Simulation summary

When YTiMoIr2 [I-4m2, no. 119] is calculated with TM, the cell volume V (Z = 2) is 190.4 Å³.
We ran rVV10 on Ni5B2 [Cmmm] and found that its cell volume V (Z = 2) is 132.7 Å³ and its volume per atom is 9.478 Å³.
When Sn5SSe3Te [I4mm, no. 107] is calculated with vdW-DF-cx, the volume of the conventional unit cell is 559.9 Å³ and the number of formula units Z is 2.
When MgZn3SeSTe2 [Cm, no. 8] is calculated with GGA-PBEsol, the conventional cell volume (16 atoms) is 403.3 Å³.
We ran PET-OMAD-S (machine-learned potential) on Y2Re4SiGeC2 [Amm2] and found that its volume of the conventional unit cell is 310.6 Å³, its number of formula units Z is 2 and its volume per atom is 15.53 Å³.
We ran GGA-PBEsol on SbAlPAs [Pmm2, no. 25] and found that its unit cell volume (4 atoms) is 85.20 Å³.
We ran r²SCAN on NaVTeO6 [P-31c, no. 163] and found that its unit cell volume (Z = 2) is 227.9 Å³.
We ran PET-MAD-S 1.6 (machine-learned potential) on NiAs-type platinum monobismuthide and found that its unit-cell volume is 92.26 Å³, its number of formula units Z is 2 and its volume per atom is 23.07 Å³.
When C8H4Cr2Se8P2 [Cmce, no. 64] is calculated with r²SCAN+rVV10, the volume of the unit cell (Z = 4) is 2181 Å³.
When YAl [Cmcm, no. 63] is calculated with WC, the unit cell volume is 190.8 Å³ and the number of formula units Z is 4.
We ran GGA-PBE on Sc2PbZrO6 [P4/mmm, no. 123] and found that its unit cell volume is 129.6 Å³, its number of formula units Z is 1 and its volume per atom is 12.96 Å³.
We ran r²SCAN on Pb10S9Se [C2/m, no. 12] and found that its unit cell volume is 1077 Å³, its number of formula units Z is 2 and its volume per atom is 26.93 Å³.